First-principles data

Compound	Symmetry	Method	Result
rhombohedral Ga5P2As3	R3m	PBEsol	cell volume (hexagonal axes) 648.1 Å³; number of formula units Z 3
trigonal AlSbO4	P3121	LDA	cell volume V 254.7 Å³; number of formula units Z 3
trigonal Ac2SeTeF2	P-3m1	PBEsol	unit cell volume (Z = 1) 143.7 Å³
hexagonal NbFe6Ge6	P6/mmm	PET-OMat-S (machine-learned potential)	unit cell volume 176.0 Å³; number of formula units Z 1
orthorhombic In3P2As	C2221	PBE	cell volume 654.4 Å³; number of atoms in the cell 24
monoclinic YInTe2	C2/m	r2SCAN+rVV10	cell volume V 551.2 Å³; number of atoms in the cell 16
Nb2VSe4Te2	P3m1	r2SCAN+rVV10	volume of the unit cell (9 atoms) 218.1 Å³
rhombohedral LiCaCl3	R3c	PBEsol	unit cell volume (hexagonal axes, 30 atoms) 677.7 Å³; volume per atom 22.59 Å³
tetragonal K3TaO8	I-42m	vdW-DF-cx	volume of the unit cell (24 atoms) 364.9 Å³
orthorhombic Rb2NiCrS4	Fddd	r2SCAN+rVV10	unit cell volume (Z = 8) 1578 Å³
monoclinic In4Al2PAs5	Cm	PBE	volume of the unit cell (24 atoms) 648.9 Å³; volume per atom 27.04 Å³
SrHfTeO6	P312	WC	unit cell volume 132.1 Å³; number of formula units Z 1